Calculated properties

Bi₂CuAlS₅ (No. 36) by r2SCAN+rVV10 → unit cell volume 1607 Å³, number of atoms in the cell 72
Co2CuGe3 (P212121) by DFT-r2SCAN → unit cell volume (Z = 4) 323.0 Å³, volume per atom 13.46 Å³
RbLi6NbO6 (R-3m) by DFT-r2SCAN → cell volume (hexagonal axes) 426.3 Å³, number of formula units Z 3
Ba(BrO₃)Br (No. 36) by DFT-r2SCAN → unit cell volume (24 atoms) 558.7 Å³, volume per atom 23.28 Å³
In₃Al₄GaAs₈ (No. 38) by DFT (LDA) → unit cell volume (32 atoms) 769.1 Å³
A15 V₃Au (No. 223) by PW91 → volume of the conventional unit cell 115.8 Å³, number of atoms in the cell 8
BaAuSn₃ (No. 107) by DFT-r2SCAN → cell volume (10 atoms) 286.0 Å³
Ru₂CoAgAl₄ (No. 166) by SevenNet-0 (machine-learned potential) → unit cell volume (hexagonal axes) 328.7 Å³, number of formula units Z 3
CaFeSn (P4/nmm) by DFT-PBEsol → conventional cell volume (Z = 2) 133.0 Å³
MAX-phase Mo₂GaC by DFT (LDA) → unit-cell volume 102.1 Å³, number of atoms in the cell 8, volume per atom 12.76 Å³
NaLaIn2Cl6 (R3) by MS0 → unit-cell volume (hexagonal axes, 30 atoms) 952.0 Å³, volume per atom 31.73 Å³
CrTi₃Se₆S₂ (No. 8) by r2SCAN+rVV10 → cell volume V (Z = 2) 501.4 Å³
calcium orthovanadate (Ca₃V₂O₈) (No. 12) by DFT-PBEsol → unit cell volume 333.0 Å³, number of atoms in the cell 26
NiTaF₆ (No. 12) by r2SCAN+rVV10 → unit cell volume (16 atoms) 213.8 Å³
NaBeP (No. 194) by DFT-PBEsol → unit cell volume 101.3 Å³, number of formula units Z 2
MnFe₃PtNi (No. 25) by DFT (LDA) (remark: doubtful) → volume of the unit cell 66.40 Å³, number of atoms in the cell 6, volume per atom 11.07 Å³
HgTlN₃O₆ (No. 146) by DFT-HSE06 → unit cell volume (hexagonal axes) 503.6 Å³, number of atoms in the cell 33, volume per atom 15.26 Å³
Pt8Zn3 (C2/m) by DFT-r2SCAN → unit cell volume 327.8 Å³, number of formula units Z 2, volume per atom 14.90 Å³
Fr₂TiCl₆ (No. 225) by BEEF-vdW → unit cell volume (36 atoms) 1258 Å³
Sb₄Te₄SeS (No. 10) by r2SCAN+rVV10 → volume of the conventional unit cell 304.6 Å³, number of formula units Z 1, volume per atom 30.46 Å³
Ag₃AsSSe₃ (No. 8) by DFT-PBEsol → cell volume V (Z = 2) 378.8 Å³
MgSiO3 (R3c) by rigid-ion Morse (force field) → unit-cell volume (hexagonal axes, Z = 6) 266.9 Å³, volume per atom 8.896 Å³
Ca₂PbSnTe₄ (No. 166) by r2SCAN+rVV10 → volume of the unit cell (hexagonal axes) 788.2 Å³, number of formula units Z 3
SrMoAsO₂ (No. 123) by PET-OMAD-S (machine-learned potential) → unit cell volume 80.70 Å³, number of formula units Z 1